Computed values

When PrY (R-3m) is calculated with PET-OMat-S (machine-learned potential) (remark: not the ground state), the conventional cell volume (hexagonal axes) is 204.7 Å³ and the number of formula units Z is 3. We ran GGA-PBEsol on Mg3Nb6O11 (P-3m1) and found that its unit cell volume is 233.8 Å³ and its number of formula units Z is 1. We ran r2SCAN meta-GGA on Ni3Pt13Cu2 (P31m) and found that its unit cell volume is 257.9 Å³ and its number of atoms in the cell is 18. When MoReSi (P-62m) is calculated with TPSS, the unit cell volume (Z = 3) is 127.1 Å³. When AlGa7As4Sb4 (P3m1) is calculated with DFT-LDA, the conventional cell volume (16 atoms) is 400.9 Å³. We ran r2SCAN+rVV10 on Rb$_{2}$PtP$_{2}$ (Cmcm) and found that its conventional cell volume (Z = 4) is 562.8 Å³. When LiZnGaAs$_{2}$ (P-4m2) is calculated with r2SCAN+rVV10, the volume of the unit cell (Z = 1) is 95.80 Å³. We ran r2SCAN meta-GGA on BaSrZn$_{2}$O$_{2}$S$_{2}$ (P3m1) and found that its cell volume V is 162.3 Å³ and its number of atoms in the cell is 8. When InNbO$_{4}$ (indium orthoniobate) (Cmmm) is calculated with GGA-PBEsol, the cell volume V (Z = 2) is 148.0 Å³. When Cs$_{3}$HI$_{2}$ (P4/mmm) is calculated with PET-OMat-S+D3(BJ) (machine-learned potential), the cell volume is 328.1 Å³ and the number of atoms in the cell is 6. We ran HSE06 hybrid DFT on Cs$_{2}$SnP$_{2}$ (Ibam) and found that its cell volume is 754.8 Å³ and its number of formula units Z is 4. When BeWO$_{4}$ (beryllium tungstate) (I-4) is calculated with r2SCAN+rVV10, the unit cell volume is 214.4 Å³ and the number of atoms in the cell is 12. When LaLuSc2O6 (P4/mmm) is calculated with r2SCAN meta-GGA, the volume of the conventional unit cell (Z = 1) is 129.6 Å³. We ran GGA-PBEsol on MgZrN2 (R-3m) and found that its unit cell volume (hexagonal axes) is 135.7 Å³ and its number of atoms in the cell is 12. When LiPd$_{7}$ (Fm-3m) is calculated with GFN1-xTB (tight binding), the unit cell volume is 489.8 Å³ and the number of atoms in the cell is 32. When VNbSiGe (Pmm2) is calculated with HSE03, the volume of the conventional unit cell (4 atoms) is 59.93 Å³. When C$_{5}$H$_{7}$NO$_{5}$S (P2$_{1}$/c) is calculated with r2SCAN+rVV10, the unit cell volume (76 atoms) is 700.0 Å³ and the volume per atom is 9.210 Å³. We ran r2SCAN meta-GGA on TaNb$_{3}$BC$_{3}$ (Cm) and found that its cell volume V is 176.4 Å³, its number of formula units Z is 2 and its volume per atom is 11.02 Å³. When D022 VNi$_{3}$ is calculated with GGA-PBE, the volume of the conventional unit cell is 89.84 Å³ and the number of formula units Z is 2. We ran r2SCAN meta-GGA on Sc$_{3}$GaAl (Cmcm) and found that its unit cell volume is 403.0 Å³ and its number of formula units Z is 4. When Ti$_{3}$GaC (Pm-3m) is calculated with HSE06 hybrid DFT, the unit cell volume (Z = 1) is 70.36 Å³. We ran RPBE on rock-salt scandium monoantimonide (Fm-3m) and found that its unit cell volume is 211.4 Å³ and its number of formula units Z is 4. When Cu$_{10}$AgAu (C2/m) is calculated with MACE-MPA-0 (machine-learned potential), the volume of the conventional unit cell (Z = 2) is 313.9 Å³. We ran SCAN on HfO2 (Pbcn) and found that its cell volume V is 143.3 Å³, its number of atoms in the cell is 12 and its volume per atom is 11.94 Å³. When Y3Sc2GaN6 (P2/m) is calculated with PET-OMat-S (machine-learned potential), the conventional cell volume is 157.5 Å³ and the number of formula units Z is 1. When TaNbAl$_{6}$ (Amm2) is calculated with GGA-PBEsol, the volume of the conventional unit cell is 749.6 Å³ and the number of formula units Z is 6. We ran MACE-MPA-0 (machine-learned potential) on Pb$_{3}$SiO (Pm-3m) and found that its unit cell volume (Z = 1) is 124.5 Å³. We ran SevenNet-l3i5 (machine-learned potential) on brookite (titanium(IV) oxide) and found that its unit cell volume is 264.8 Å³ and its number of formula units Z is 8. When BaSrZrSnO6 (I-4) is calculated with MACE-MPA-0 (machine-learned potential), the cell volume (Z = 2) is 290.6 Å³. When Co2Pt2NiAl (C2/m) is calculated with MACE-MPA-0 (machine-learned potential), the volume of the conventional unit cell is 157.4 Å³, the number of atoms in the cell is 12 and the volume per atom is 13.12 Å³. We ran r2SCAN meta-GGA on TiNbB$_{4}$ (P6/mmm) and found that its unit cell volume (6 atoms) is 53.16 Å³. We ran GGA-PBEsol on SrLaPt$_{2}$P$_{2}$ (P-3m1) and found that its unit cell volume is 126.0 Å³, its number of formula units Z is 1 and its volume per atom is 21.00 Å³.